Computed values

We ran DFT-PBEsol on ordered Ga₀.₂₅Al₀.₂₅In₀.₅As in P2/m, #10 and found that its DOS within ~0.4 eV of E_F is 0.387 states/eV per atom and its highest zone-center phonon frequency of the computed cell is 258.1 cm⁻¹. We ran DFT (LDA) on Ti₈CoIr in P4/m, #83 (1/1 superlattice) and found that its DOS within ~0.4 eV of E_F is 1.294 states/eV per atom. When Sc₅Si₃ in I4/mcm, #140 is calculated with DFT-r2SCAN, the DOS within ~0.4 eV of E_F is 0.898 states/eV per atom. We ran TM on YbCuAl₂ in C2/m, #12 and found that its DOS within ~0.4 eV of E_F is 0.409 states/eV per atom. We ran r²SCAN-L on Y₃LuAl₄ in Im-3m, #229 and found that its DOS within ~0.4 eV of E_F is 0.417 states/eV per atom and its energy of mixing ΔE_mix (reference states: YAl and LuAl, both in space group Pm-3m) is 4.195 meV atom⁻¹. When a neutral Te antisite on the In site in Ba₂InTe₄ in P2₁/m, #11 (calculated in a cell of 28 atoms) is calculated with DFT-PBEsol (remark: doubtful), the DOS within ~0.4 eV of E_F is 0.135 states/eV per atom. When the neutral Al vacancy in ordered LaGa₀.₈Al₀.₂ in P4/mmm, #123 (calculated in a cell of 40 atoms) is calculated with DFT-PBEsol, the DOS within ~0.4 eV of E_F is 0.743 states/eV per atom. We ran DFT-r2SCAN on neutral interstitial C in VNi₂Zn in P4/mmm, #123 (calculated in a cell of 32 atoms) and found that its DOS within ~0.4 eV of E_F is 0.648 states/eV per atom. We ran DFT-PBEsol on Nb5B6 in Cmmm (-2.4% biaxial strain in the (100) plane, other dimensions held) and found that its DOS within ~0.4 eV of E_F is 0.257 states/eV per atom, its strain-induced change in total energy is 28.62 meV atom⁻¹ and its average of the two in-plane principal stresses (tension taken as positive) is -18.91 GPa. We ran DFT-r2SCAN on O on the F site (site 1 of 4) in Au₃F₈ in P2₁/c, #14 (with 6.25% oxygen) (remark: doubtful: the smearing may have much effect on the result) and found that its DOS within ~0.4 eV of E_F is 0.235 states/eV per atom. When Hf₃Ta₃Sn₂ in R32, #155 is calculated with optB88-vdW, the DOS within ~0.4 eV of E_F is 1.092 states/eV per atom and the highest zone-center phonon frequency of the computed cell is 191.6 cm⁻¹. When neutral interstitial He in YbCd₂Sb₂ in P-3m1, #164 (calculated in a cell of 30 atoms) is calculated with DFT-PBEsol, the DOS within ~0.4 eV of E_F is 0.054 states/eV per atom. When a neutral Al vacancy (4-fold site) in Ba2MgAl3Ge4 in P-4m2 (30-atom cell) is calculated with SCAN, the DOS within ~0.4 eV of E_F is 0.181 states/eV per atom. We ran DFT (LDA) on I on the Se site in Sb₃Se₂ in R-3m, #166 (site fraction 1/14) and found that its DOS within ~0.4 eV of E_F is 0.481 states/eV per atom. We ran PBEsol+SOC on MgMnCu₂N in P4/mmm, #123 and found that its DOS within ~0.4 eV of E_F is 0.399 states/eV per atom, its largest local magnetic moment (spin contribution) is 2.574 μ_B and its max. abs. orbital moment on a single atom is 0.032 μ_B. We ran DFT-r2SCAN on a neutral In-on-As antisite in In3As2Sb in P-3m1 (24-atom cell) and found that its DOS within ~0.4 eV of E_F is 0.435 states/eV per atom. When Sn on the In site (site 2 of 4) in In₄N₃P in P3m1, #156 (site fraction 1/16) is calculated with DFT-r2SCAN, the DOS within ~0.4 eV of E_F is 0.085 states/eV per atom. When Si on the P site in SrGe₂P₂ in R-3m, #166 (site fraction 1/14) is calculated with DFT-r2SCAN, the DOS within ~0.4 eV of E_F is 0.095 states/eV per atom. We ran DFT-r2SCAN on Fe₂Pd₃Zn in P4/mmm, #123 and found that its DOS within ~0.4 eV of E_F is 0.537 states/eV per atom, its spin polarisation in the vicinity of the Fermi level is -59.99 % and its largest local magnetic moment (spin contribution) is 3.320 μ_B. We ran rMS-RPBEl on Ag on the Ni site (site 3 of 3) in Sc₃Ni₇B₂ in C2/m, #12 (site fraction 1/21) and found that its DOS within ~0.4 eV of E_F is 0.563 states/eV per atom. We ran DFT-r2SCAN on Ca₄Ir(001) surface in I4₁/amd, #141 (slab thickness = 4.0 Å) and found that its DOS within ~0.4 eV of E_F is 0.645 states/eV per atom. We ran DFT-HSE06 on the neutral Al vacancy (next to 10 Al, 1 Cu and 1 Mo) in MoCuAl₁₀ in P-1, #2 (calculated in a cell of 36 atoms) and found that its DOS within ~0.4 eV of E_F is 0.384 states/eV per atom. We ran DFT-HSE06 on Y₄CS₃ in I4/mmm, #139 and found that its DOS within ~0.4 eV of E_F is 0.252 states/eV per atom. We ran DFT-PBEsol on Cu₂CdS₄ in I4₁/a, #88 and found that its DOS within ~0.4 eV of E_F is 0.327 states/eV per atom.